Simulation summary

formula & space group & theory & undoped Seebeck coefficient (a, 600 K) [μV/K] & undoped Seebeck coefficient (a, 900 K) [μV/K] \\
\hline
Sr2Zn2Sb2O & P63/mmc & HSE06 with spin–orbit coupling & 49 & -36 \\